Calculated properties

[HSE06 with spin–orbit coupling] Na14Cd2O9 in P-3, No. 147, electrons in the conduction band: thermoelectric power (TEP) at 900 K with doping of 1e+18 per cubic centimetre = -510 μV K⁻¹, thermoelectric power (TEP) at 900 K with doping of 1e+19 per cubic centimetre = -314 μV K⁻¹, thermoelectric power (TEP) at 900 K with doping of 1e+20 per cubic centimetre = -138 μV K⁻¹
[r2SCAN with spin–orbit coupling] Ag2In2SiSe6 in Cc, No. 9, p-type conduction (remark: The undoped crystal's own electrons and holes change the coefficient by 10 μV/K or more up to 10¹⁸ per cm³ at 900 K, and the second set's often at heavier doping and lower temperature too. Those values hang on the gap, and on giving electrons and holes the same relaxation time. r2SCAN usually makes a gap too narrow. HSE06 gives these bands a gap of 1.41 eV): thermoelectric power (TEP) at 900 K with doping of 1e+18 per cubic centimetre = 301 μV K⁻¹, thermoelectric power (TEP) at 900 K with doping of 1e+19 per cubic centimetre = 513 μV K⁻¹, thermoelectric power (TEP) at 900 K with doping of 1e+20 per cubic centimetre = 326 μV K⁻¹, thermoelectric power (TEP) at 900 K with doping of 1e+21 per cubic centimetre = 154 μV K⁻¹
[r2SCAN with spin–orbit coupling] AgV3O8 in P21/m, No. 11, p-type conduction (remark: The undoped crystal's own electrons and holes change the coefficient by 10 μV/K or more up to 10¹⁸ per cm³ at 600 K and up to 10²⁰ at 900 K, and the second set's often at heavier doping and lower temperature too. Those values, of which some even have their sign reversed, hang on the gap, and on giving electrons and holes the same relaxation time. r2SCAN usually makes a gap too narrow. HSE06 gives these bands a gap of 2.04 eV; The holes are so heavy that they may hop rather than move in bands, which the calculation assumes): thermoelectric power (TEP) at 900 K with doping of 1e+18 per cubic centimetre = -404 μV K⁻¹, thermoelectric power (TEP) at 900 K with doping of 1e+19 per cubic centimetre = -144 μV K⁻¹, thermoelectric power (TEP) at 900 K with doping of 1e+20 per cubic centimetre = 401 μV K⁻¹, thermoelectric power (TEP) at 900 K with doping of 1e+21 per cubic centimetre = 232 μV K⁻¹
[r2SCAN with spin–orbit coupling] CdAlSbTe in R3m, No. 160, p-type conduction: thermoelectric power (TEP) at 900 K with doping of 1e+18 per cubic centimetre = 594 μV K⁻¹, thermoelectric power (TEP) at 900 K with doping of 1e+19 per cubic centimetre = 398 μV K⁻¹, thermoelectric power (TEP) at 900 K with doping of 1e+20 per cubic centimetre = 220 μV K⁻¹, thermoelectric power (TEP) at 900 K with doping of 1e+21 per cubic centimetre = 88 μV K⁻¹
[r2SCAN with spin–orbit coupling] Sr2SiSe2S2 in P21/m, No. 11, electrons in the conduction band: thermoelectric power (TEP) at 900 K with doping of 1e+18 per cubic centimetre = -662 μV K⁻¹, thermoelectric power (TEP) at 900 K with doping of 1e+19 per cubic centimetre = -465 μV K⁻¹, thermoelectric power (TEP) at 900 K with doping of 1e+20 per cubic centimetre = -272 μV K⁻¹, thermoelectric power (TEP) at 900 K with doping of 1e+21 per cubic centimetre = -120 μV K⁻¹
[r2SCAN with spin–orbit coupling] Bi3ScSe6 in P21/m, No. 11, p-type conduction (remark: The undoped crystal's own electrons and holes change the coefficient by 10 μV/K or more up to 10¹⁹ per cm³ at 600 K and up to 10²⁰ at 900 K, and the second set's often at heavier doping and lower temperature too. Those values, of which some even have their sign reversed, hang on the gap, and on giving electrons and holes the same relaxation time. r2SCAN usually makes a gap too narrow. HSE06 gives these bands a gap of 0.56 eV): thermoelectric power (TEP) at 900 K with doping of 1e+18 per cubic centimetre = -94 μV K⁻¹, thermoelectric power (TEP) at 900 K with doping of 1e+19 per cubic centimetre = -2 μV K⁻¹, thermoelectric power (TEP) at 900 K with doping of 1e+20 per cubic centimetre = 213 μV K⁻¹, thermoelectric power (TEP) at 900 K with doping of 1e+21 per cubic centimetre = 98 μV K⁻¹
[r2SCAN with spin–orbit coupling] sodalite-type Ca4Al6O12S in I-43m, No. 217, p-type conduction (remark: The holes are so heavy that they may hop rather than move in bands, which the calculation assumes): thermoelectric power (TEP) at 900 K with doping of 1e+18 per cubic centimetre = 830 μV K⁻¹, thermoelectric power (TEP) at 900 K with doping of 1e+19 per cubic centimetre = 632 μV K⁻¹, thermoelectric power (TEP) at 900 K with doping of 1e+20 per cubic centimetre = 434 μV K⁻¹, thermoelectric power (TEP) at 900 K with doping of 1e+21 per cubic centimetre = 231 μV K⁻¹
[HSE06 with spin–orbit coupling] beta-CdUO4, p-type conduction: thermoelectric power (TEP) at 900 K with doping of 1e+18 per cubic centimetre = 857 μV K⁻¹, thermoelectric power (TEP) at 900 K with doping of 1e+19 per cubic centimetre = 659 μV K⁻¹, thermoelectric power (TEP) at 900 K with doping of 1e+20 per cubic centimetre = 460 μV K⁻¹, thermoelectric power (TEP) at 900 K with doping of 1e+21 per cubic centimetre = 261 μV K⁻¹
[r2SCAN with spin–orbit coupling] ScTaO4 in P21/c, No. 14, electrons in the conduction band: thermoelectric power (TEP) at 900 K with doping of 1e+18 per cubic centimetre = -665 μV K⁻¹, thermoelectric power (TEP) at 900 K with doping of 1e+19 per cubic centimetre = -467 μV K⁻¹, thermoelectric power (TEP) at 900 K with doping of 1e+20 per cubic centimetre = -272 μV K⁻¹, thermoelectric power (TEP) at 900 K with doping of 1e+21 per cubic centimetre = -95 μV K⁻¹
[HSE06 with spin–orbit coupling] K3(CO3)F in R-3c, No. 167, p-type conduction (remark: The holes are so heavy that they may hop rather than move in bands, which the calculation assumes): thermoelectric power (TEP) at 900 K with doping of 1e+18 per cubic centimetre = 794 μV K⁻¹, thermoelectric power (TEP) at 900 K with doping of 1e+19 per cubic centimetre = 596 μV K⁻¹, thermoelectric power (TEP) at 900 K with doping of 1e+20 per cubic centimetre = 397 μV K⁻¹, thermoelectric power (TEP) at 900 K with doping of 1e+21 per cubic centimetre = 195 μV K⁻¹
[r2SCAN with spin–orbit coupling] CaP7 in P21/c, No. 14, electrons in the conduction band (remark: The undoped crystal's own electrons and holes change the coefficient by 10 μV/K or more up to 10¹⁸ per cm³ at 900 K, and the second set's often at heavier doping and lower temperature too. Those values hang on the gap, and on giving electrons and holes the same relaxation time. r2SCAN usually makes a gap too narrow. HSE06 gives these bands a gap of 1.62 eV): thermoelectric power (TEP) at 900 K with doping of 1e+18 per cubic centimetre = -648 μV K⁻¹, thermoelectric power (TEP) at 900 K with doping of 1e+19 per cubic centimetre = -476 μV K⁻¹, thermoelectric power (TEP) at 900 K with doping of 1e+20 per cubic centimetre = -283 μV K⁻¹, thermoelectric power (TEP) at 900 K with doping of 1e+21 per cubic centimetre = -116 μV K⁻¹
[HSE06 with spin–orbit coupling] Ag6GeO4(SO4) in I41/amd, holes: thermoelectric power (TEP) at 900 K with doping of 1e+18 per cubic centimetre = 22 μV K⁻¹, thermoelectric power (TEP) at 900 K with doping of 1e+19 per cubic centimetre = 440 μV K⁻¹, thermoelectric power (TEP) at 900 K with doping of 1e+20 per cubic centimetre = 269 μV K⁻¹, thermoelectric power (TEP) at 900 K with doping of 1e+21 per cubic centimetre = 90 μV K⁻¹